Within DFT-r2SCAN, 4H-silicon carbide is found to have a formation energy of -0.29 eV per atom. When it is measured, the formation enthalpy is -66.6 kJ/mol (4H).

Within DFT-r2SCAN, YAuGe (P-62m) is found to have a formation energy of -0.89 eV per atom.